{"compound": "AcInSe2", "space_group": "R-3m, #166", "method": "r2SCAN meta-GGA", "cell volume (hexagonal axes, 12 atoms) [Å³]": 411.0}
{"compound": "Li2SnGeN2O2", "space_group": "Pc, #7", "method": "DFT (PBEsol)", "cell volume [Å³]": 191.5, "number of formula units Z": 2}
{"compound": "Ca2C3", "space_group": "C2/m, #12", "method": "PET-OMat-S (machine-learned potential)", "cell volume [Å³]": 148.5, "number of formula units Z": 2, "volume per atom [Å³]": 14.85}
{"compound": "K4H4TeSSe2", "space_group": "Cm, #8", "method": "optB88-vdW", "cell volume [Å³]": 619.6, "number of formula units Z": 2, "volume per atom [Å³]": 25.81}
{"compound": "Zr2OsSi2", "space_group": "C2/m, #12", "method": "HSE03", "cell volume (Z = 4) [Å³]": 338.4}
{"compound": "Ba2ScGeS5", "space_group": "Cmc21", "method": "r2SCAN+rVV10", "cell volume (Z = 4) [Å³]": 910.1}
{"compound": "Zr2Ir6B", "space_group": "Fm-3m, #225", "method": "DFT (PBEsol)", "cell volume (36 atoms) [Å³]": 518.1}
{"compound": "Na2SnCd2Te4", "space_group": "C2/m, #12", "method": "r2SCAN meta-GGA", "cell volume [Å³]": 586.2, "number of atoms in the cell": 18, "volume per atom [Å³]": 32.56}
{"compound": "LaTiAsO2", "space_group": "Cmcm, #63", "method": "r2SCAN meta-GGA", "cell volume (Z = 4) [Å³]": 317.4}
{"compound": "RhFeBi2O8", "space_group": "Cmmm, #65", "method": "r2SCAN meta-GGA", "cell volume [Å³]": 293.3, "number of atoms in the cell": 24}
{"compound": "PtTeIBr", "space_group": "P2_1/m, #11", "method": "rev-vdW-DF2", "cell volume [Å³]": 221.4, "number of formula units Z": 2}
{"compound": "white tin (Sn)", "method": "PET-OMat-S (machine-learned potential)", "cell volume (4 atoms) [Å³]": 113.9, "volume per atom [Å³]": 28.48}
{"compound": "Sc2MgSn2", "space_group": "P4/mbm", "method": "r2SCAN meta-GGA", "cell volume (Z = 2) [Å³]": 233.0}
{"compound": "VInF3", "space_group": "Pm-3m, #221", "method": "SevenNet-0 (machine-learned potential)", "cell volume [Å³]": 79.98, "number of atoms in the cell": 5, "volume per atom [Å³]": 16.00}
{"compound": "FeZrO3", "space_group": "R-3, #148", "method": "SevenNet-0 (machine-learned potential)", "remark": "not the ground state", "cell volume (hexagonal axes, Z = 6) [Å³]": 374.9, "volume per atom [Å³]": 12.50}
{"compound": "CaAg2SiSe4", "space_group": "I222, #23", "method": "HSE06 hybrid DFT", "cell volume (Z = 2) [Å³]": 399.0, "volume per atom [Å³]": 24.94}
{"compound": "ScRe2", "space_group": "Fd-3m, #227", "method": "r2SCAN meta-GGA", "cell volume [Å³]": 412.1, "number of formula units Z": 8}
{"compound": "Mg3P2", "space_group": "P-3m1, #164", "method": "DFT (PBEsol)", "cell volume (5 atoms) [Å³]": 96.04}
{"compound": "Zn2TeSe", "space_group": "P-4m2", "method": "LAK", "cell volume [Å³]": 215.4, "number of formula units Z": 2, "volume per atom [Å³]": 26.92}
{"compound": "Cr6AgSe8", "space_group": "R-3, #148", "method": "PET-OMat-S (machine-learned potential)", "cell volume (hexagonal axes) [Å³]": 833.2, "number of formula units Z": 3}
{"compound": "B2 IrAl", "method": "DFT (PBEsol)", "cell volume (Z = 1) [Å³]": 26.79, "volume per atom [Å³]": 13.40}
{"compound": "BaHg2Sn2", "space_group": "P42/mnm", "method": "r2SCAN meta-GGA", "cell volume (20 atoms) [Å³]": 598.6, "volume per atom [Å³]": 29.93}
{"compound": "Li5BiO", "space_group": "P2_12_12_1, #19", "method": "r2SCAN meta-GGA", "cell volume [Å³]": 427.3, "number of formula units Z": 4}
{"compound": "BaCuGaGe2", "space_group": "I-4m2, #119", "method": "r2SCAN meta-GGA", "cell volume [Å³]": 211.2, "number of formula units Z": 2, "volume per atom [Å³]": 21.12}